Computed values

## CsScNpSe₅ (#63)
HSE results
calculated electronic band gap: 1.1 eV

## La₂InTe (#166)
WC results
calculated electronic band gap: 0.0 eV

## NbIr2 (C2/m)
HSE results
calculated electronic band gap: 0.0 eV

## BaGa₂Sb₂O₇ (#155)
HSE results
calculated electronic band gap: 4.4 eV

## Gd₈CoAl₇O₂₄ (#2)
HSE results
calculated electronic band gap: 4.8 eV

## RaTcO3 (P63/mmc)
r²SCAN results
calculated electronic band gap: 1.7 eV

## NbOIBrCl (#5)
HSE results
calculated electronic band gap: 2.1 eV

## Ca2Y2AgAuSe2Te4 (Amm2)
HSE results
calculated electronic band gap: 1.5 eV

## ordered In₀.₅Al₁.₅O₃ (#12)
HSE results
calculated electronic band gap: 5.0 eV

## RuTa₂(P₂O₇)₃ (#14)
HSE results
calculated electronic band gap: 1.3 eV

## MgW₂CoP₄ (#160)
r2SCAN+rVV10 results
calculated electronic band gap: 0.0 eV

## Fe3ReO8 (C2)
HSE results
calculated electronic band gap: 2.2 eV

## ordered InSe₀.₂₅S₀.₇₅ (#1)
HSE06+D3 results
remark: doubtful: it relaxed to a cell whose proportions differ from the given one's by over 8%
calculated electronic band gap: 2.4 eV

## Ag8In3 (C2/m), (100) surface, 13.5 Å film
OFR2 results
calculated electronic band gap: 0.0 eV

## Li₄Ba₆Mg₂NF₁₇ (#65)
r²SCAN results
calculated electronic band gap: 2.1 eV

## Mg₂TaN₃ (#15), under uniaxial strain of -0.75% in the [010] direction
DD-RSH-CAM results
calculated electronic band gap: 3.1 eV